ScZrCd6 (space group #187) by r2SCAN meta-GGA → bulk resistivity times mean free path along the axis where the product is largest 21.9 ×10⁻¹⁶ Ω m²
Ru5Ir7 (space group #8) by r2SCAN meta-GGA → bulk resistivity times mean free path along the axis where the product is largest 5.89 ×10⁻¹⁶ Ω m²
La2Pt4Zn3Ge (space group #115) by r2SCAN meta-GGA → bulk resistivity times mean free path along the axis where the product is largest 31.9 ×10⁻¹⁶ Ω m²
La2Ir2Al3 (space group #12) by r2SCAN meta-GGA → bulk resistivity times mean free path along the axis where the product is largest 30.3 ×10⁻¹⁶ Ω m²
Ba2Au4InAl3 (space group #115) by r2SCAN meta-GGA → bulk resistivity times mean free path along the axis where the product is largest 30.8 ×10⁻¹⁶ Ω m²
Zr2Cu7 (space group #12) by r2SCAN meta-GGA → bulk resistivity times mean free path along the axis where the product is largest 16.3 ×10⁻¹⁶ Ω m²
Pd2Bi (space group #139) by r2SCAN meta-GGA → bulk resistivity times mean free path along the axis where the product is largest 10.3 ×10⁻¹⁶ Ω m²
Sn5As4Se (space group #12) by r2SCAN meta-GGA → bulk resistivity times mean free path along the axis where the product is largest 10.9 ×10⁻¹⁶ Ω m²
Mg2ZnIn (space group Pmmm) by r2SCAN meta-GGA → bulk resistivity times mean free path along the axis where the product is largest 9.08 ×10⁻¹⁶ Ω m²
HgSnBi2 (space group #166) by r2SCAN+rVV10 → bulk resistivity times mean free path along the axis where the product is largest 9.61 ×10⁻¹⁶ Ω m²
ScHfFeRu (space group #99) by r2SCAN meta-GGA → bulk resistivity times mean free path along the axis where the product is largest 91.3 ×10⁻¹⁶ Ω m²
ZrAuZn (space group #189) by r2SCAN meta-GGA → bulk resistivity times mean free path along the axis where the product is largest 201 ×10⁻¹⁶ Ω m²
Ti4Ga5Sn (space group #83) by r2SCAN meta-GGA → bulk resistivity times mean free path along the axis where the product is largest 29.7 ×10⁻¹⁶ Ω m²
BiFePtO6 (space group #163) by r2SCAN+U → bulk resistivity times mean free path along the axis where the product is largest 283 ×10⁻¹⁶ Ω m²
Sc4CSe3 (space group #139) by r2SCAN meta-GGA → bulk resistivity times mean free path along the axis where the product is largest 27.0 ×10⁻¹⁶ Ω m²
Cr3Co5 (space group #65) by r2SCAN meta-GGA → bulk resistivity times mean free path along the axis where the product is largest 24.2 ×10⁻¹⁶ Ω m², current spin polarization 1 %